Simulation summary

formula	space group	theory	Hill shear modulus [GPa]	Hill Young's modulus E_H [GPa]	stiffness matrix element C11 [GPa]	stiffness matrix element C12 [GPa]	stiffness matrix element C13 [GPa]	stiffness matrix element C33 [GPa]
W₃Zr₂TaC₃	#156	PET-OMat-S (machine-learned potential)	92.50	243.2	385.1	118.5	143.0	388.5
Rh₂Ir₇	#162	PET-MAD-S 1.6 (machine-learned potential)	181.1	446.1	536.2	158.8	137.0	557.8